Calculated properties

Pt8La3Ge (R3m)
functional: r2SCAN
hull distance: 71 meV/atom
energy of cohesion: 6.09 eV/atom
DOS at the Fermi level: 0.46 per eV per atom
band value of the electronic specific heat coefficient: 13.0 mJ/(mol K²)
calculated density: 14.23 g/cc
formation enthalpy with spin-orbit coupling: -0.968 eV/atom

Ni5Cu (P4/mmm)
functional: PBEsol+DMFT
electronic heat capacity coefficient: 103.98 mJ/(mol K²)

CrRbTeO6 (P312), at a pressure of 15 GPa
functional: PBEsol+DMFT
electronic heat capacity coefficient: 45.486 mJ/(mol K²)

Ba3Al10TiO20 (C2/m)
functional: r2SCAN
S_vib(50 K): 37 J/(mol K)
S_vib(100 K): 129 J/(mol K)
S_vib(200 K): 350 J/(mol K)
S_vib(298 K): 554 J/(mol K)
S_vib(600 K): 1030 J/(mol K)
S_vib(1000 K): 1435 J/(mol K)

AuPdRhZr (Pmmm)
functional: PBEsol+DMFT
electronic heat capacity coefficient: 1.732 mJ/(mol K²)

Bi2CdEu (I4/mmm)
functional: r2SCAN+rVV10
hull distance: 0.0 meV/atom
energy of cohesion: 2.81 eV/atom
DOS at the Fermi level: 0.42 per eV per atom
band value of the electronic specific heat coefficient: 3.92 mJ/(mol K²)
calculated density: 9.71 g/cc
formation enthalpy with spin-orbit coupling: -0.590 eV/atom

IrRhCoCu (P3m1), (11-20) surface, 4.0 Å film
functional: PBEsol+DMFT
electronic heat capacity coefficient: 64.92 mJ/(mol K²)

BiLa2As (P63/mmc)
functional: r2SCAN+rVV10
hull distance: 86 meV/atom
energy of cohesion: 5.00 eV/atom
DOS at the Fermi level: 0.12 per eV per atom
band value of the electronic specific heat coefficient: 1.16 mJ/(mol K²)
calculated density: 7.02 g/cc
formation enthalpy with spin-orbit coupling: -1.483 eV/atom